{"compound": "Bi₄Cu₃Sc₃", "space_group": "No. 220", "method": "r2SCAN meta-GGA", "theoretical electronic band gap [eV]": 0.42}
{"compound": "C13H8Cu2N2O5", "space_group": "C2/c", "method": "HSE06 hybrid DFT", "theoretical electronic band gap [eV]": 3.72}
{"compound": "Cd₃STe₂", "space_group": "No. 44", "method": "AM05", "theoretical electronic band gap [eV]": 0.51}
{"compound": "rhodium(III) fluoride", "space_group": "No. 167", "method": "HSE06 hybrid DFT", "theoretical electronic band gap [eV]": 3.15}
{"compound": "Se₆Sn₂Te", "space_group": "No. 12", "method": "HSE06 hybrid DFT", "theoretical electronic band gap [eV]": 0.59}
{"compound": "LiCuCl4", "space_group": "P21/c", "method": "HSE06 hybrid DFT", "theoretical electronic band gap [eV]": 1.56}
{"compound": "InGa4Sb5", "space_group": "Imm2", "method": "DFT (PBEsol)", "theoretical electronic band gap [eV]": 0.00}
{"compound": "In₅NiTi", "space_group": "No. 123", "method": "r2SCAN meta-GGA", "theoretical electronic band gap [eV]": 0.00}
{"compound": "Br₃Ca₂Cl₃Li₂", "space_group": "No. 1", "method": "rev-vdW-DF2", "theoretical electronic band gap [eV]": 4.70}
{"compound": "F₂S₃SnSr₂", "space_group": "No. 62", "method": "HSE06 hybrid DFT", "theoretical electronic band gap [eV]": 3.28, "experimental value": "F2S3SnSr2 (orthorhombic): band gap = 3.06 eV"}
{"compound": "Ca₄MgTe₅", "space_group": "No. 71", "system": "+2% (001) biaxial strain, out-of-plane dimension fixed", "method": "DFT (PBEsol)", "theoretical electronic band gap [eV]": 1.53}
{"compound": "CaI₆In₂Pb", "space_group": "No. 146", "method": "DD-r²SCANH", "theoretical electronic band gap [eV]": 3.85}
{"compound": "Ti3MoSi2", "space_group": "Fmm2", "system": "+2% uniaxial strain along [010]", "method": "DFT-LDA", "theoretical electronic band gap [eV]": 0.00}
{"compound": "Nb₅Pt₂Ta₃", "space_group": "No. 38", "system": "[010], [100] shear strain component = +2.4%", "method": "HSE06 hybrid DFT", "theoretical electronic band gap [eV]": 0.00}
{"compound": "AlAsGaP", "space_group": "No. 160", "method": "HSE06 hybrid DFT", "theoretical electronic band gap [eV]": 2.10}
{"compound": "Ba₄CuPdZn₂", "space_group": "No. 187", "method": "HSE06+D3(BJ)", "theoretical electronic band gap [eV]": 0.00}
{"compound": "germanium carbide", "space_group": "No. 115", "system": "fixed SiC cell", "method": "MS2", "theoretical electronic band gap [eV]": 0.00}
{"compound": "Ge₃Pt₅Sr", "space_group": "No. 63", "method": "HSE06 hybrid DFT", "theoretical electronic band gap [eV]": 0.00}
{"compound": "BiHfO₆Zr", "space_group": "No. 35", "method": "HSE06 hybrid DFT", "theoretical electronic band gap [eV]": 1.33}
{"compound": "CuMg2GaS4", "space_group": "I-4", "method": "HSE06 hybrid DFT", "theoretical electronic band gap [eV]": 2.98}
{"compound": "H₃₁I₈LiN₈O₃₂", "space_group": "No. 1", "method": "HSE06+D3", "theoretical electronic band gap [eV]": 3.58}
{"compound": "B₂C₆Ca", "space_group": "No. 42", "method": "HSE06 hybrid DFT", "theoretical electronic band gap [eV]": 1.02}
{"compound": "ZrSe", "space_group": "P-62m", "method": "HSE12s", "theoretical electronic band gap [eV]": 0.00}
{"compound": "Sc₀.₇₅In₀.₂₅TaO₄", "space_group": "No. 13", "system": "random solid solution", "method": "HSE06 hybrid DFT", "theoretical electronic band gap [eV]": 5.65}
{"compound": "Hf₅Rh₄Ru", "system": "(110)-oriented film, roughly 9 Å in thickness, outermost Rh sites occupied by Co", "method": "r2SCAN meta-GGA", "theoretical electronic band gap [eV]": 0.00}
{"compound": "Cl₅CsIn₄", "space_group": "No. 12", "method": "r²SCAN+rVV10", "theoretical electronic band gap [eV]": 2.09}
{"compound": "B₃Ca₄LaO₁₀", "space_group": "No. 8", "system": "pressurized to 5 GPa", "method": "GW (G0W0 from HSE06)", "theoretical electronic band gap [eV]": 7.17}
{"compound": "Cd₂O₆PSb", "space_group": "No. 63", "method": "HSE12s", "theoretical electronic band gap [eV]": 4.06}
{"compound": "PdAuAg2Bi6", "space_group": "P2", "method": "r2SCAN meta-GGA", "theoretical electronic band gap [eV]": 0.00}
{"compound": "Ag2In2SeS3", "space_group": "C2", "method": "HSE06 hybrid DFT", "theoretical electronic band gap [eV]": 1.34}
{"compound": "BeCu₂SnTe₄", "space_group": "No. 82", "system": "-0.8% [100] uniaxial strain", "method": "r²SCAN+SOC", "remark": "doubtful: the gap is so narrow that the bands may be crossed or inverted", "theoretical electronic band gap [eV]": 0.08}
{"compound": "LaN₂Rh₂Sr", "space_group": "No. 115", "method": "r2SCAN meta-GGA", "theoretical electronic band gap [eV]": 0.00}